According to PBE, AlAs4Ga2In (space group No. 160) has a unit cell volume (hexagonal axes) of 603.7 Å³ and a number of formula units Z of 3.

At the LDA level, diamond-cubic Ge (space group Fd-3m) shows a volume of the unit cell of 177.4 Å³ and a number of atoms in the cell of 8.

According to PBE, CdZn5O6 (space group P3m1) has a cell volume (Z = 1) of 156.1 Å³ and a volume per atom of 13.00 Å³.

According to HSE03, Pd8Mn (space group I4/mmm) has a cell volume V of 270.5 Å³ and a number of atoms in the cell of 18.

According to PET-OMat-S+D3(BJ) (machine-learned potential), BrFGa (space group No. 2) has a unit-cell volume (6 atoms) of 131.3 Å³.

According to r2SCAN+rVV10, Hf2O3Se (space group P-1) has a cell volume (48 atoms) of 726.7 Å³.

At the r²SCAN level, AuCl4PdRb (space group No. 12) shows a volume of the conventional unit cell of 863.5 Å³, a number of formula units Z of 4 and a volume per atom of 30.84 Å³.

At the LDA level, Ru2RhAl (space group P2/m) shows a cell volume V of 53.22 Å³ and a number of formula units Z of 1.

According to LDA, AlP3Sb2 (space group No. 164) has a cell volume V (6 atoms) of 116.6 Å³.

According to PET-MAD-S 1.6 (machine-learned potential), CsI3Zn (space group No. 36) has a unit-cell volume of 890.6 Å³ and a number of formula units Z of 4.

According to PET-MAD-S 1.6 (machine-learned potential), YWN3 (space group Pmc21) has a volume of the unit cell of 128.3 Å³ and a number of atoms in the cell of 10.

At the PBE level, GaMn3Zr2 (space group No. 194) shows a unit-cell volume (Z = 2) of 178.3 Å³ and a volume per atom of 14.86 Å³.

At the HSE06 level, Zr3CoNi2Al3 (space group P-62m) shows a unit-cell volume of 140.9 Å³, a number of formula units Z of 1 and a volume per atom of 15.66 Å³.

At the r²SCAN level, Cu4FeS4 (space group No. 121) shows a unit-cell volume of 299.5 Å³ and a number of atoms in the cell of 18.

At the PBEsol level, Cu2MgOSe3Sn (space group No. 8) shows a unit cell volume of 322.8 Å³ and a number of atoms in the cell of 16.

According to SCAN, As2Mn4Pb (space group No. 194) has a unit cell volume of 263.3 Å³ and a number of atoms in the cell of 14.